When AuBi2O4Pr (P4/mmm, No. 123) is calculated with a symmetry test for polarity (on r2SCAN's structure), the intrinsic coercive field is 0.0 MV/cm. When gamma-stannous fluoride (P41212, No. 92) is calculated with a symmetry test for polarity (on r2SCAN+rVV10's structure), the intrinsic coercive field is 0.0 MV/cm. When AlF5Sn (P21, No. 4) is calculated with a switching path (energies and Berry phases in r2SCAN), the intrinsic coercive field is 43.4 MV/cm. When sodium bismuth titanate (R3, No. 146) is calculated with a switching path (energies and Berry phases in r2SCAN), the intrinsic coercive field is 7.2 MV/cm. We ran a symmetry test for polarity (on r2SCAN+rVV10's structure) on NaNbSe2 (P63/mmc) and found that its intrinsic coercive field is 0.0 MV/cm. We ran a symmetry test for polarity (on r2SCAN+rVV10's structure) on Li2NaNbSe4 (C2/m, No. 12) and found that its intrinsic coercive field is 0.0 MV/cm. When Al3F14Na5 (P4/mnc, No. 128) is calculated with a symmetry test for polarity (on r2SCAN's structure), the intrinsic coercive field is 0.0 MV/cm. When K2PbSnO3 (P21) is calculated with a switching path (energies and Berry phases in r2SCAN), the intrinsic coercive field is 24.6 MV/cm. When BeS2Zn (P3m1, No. 156) is calculated with a switching path, the intrinsic coercive field is 53.0 MV/cm. When antimony trioxide (Cc, No. 9) is calculated with a switching path (energies and Berry phases in r2SCAN+rVV10), the intrinsic coercive field is 41.6 MV/cm, the Esw,ideal/(P/ε_0) is 6.75 % and the polar well depth as a percentage of the barrier height is -7 %. When TmAg2SbS4 (C2) is calculated with a switching path (energies and Berry phases in r2SCAN+rVV10), the intrinsic coercive field is 9.1 MV/cm. We ran a switching path (energies and Berry phases in r2SCAN+rVV10) on Li2Se3Sn (Cc, No. 9) and found that its intrinsic coercive field is 42.1 MV/cm.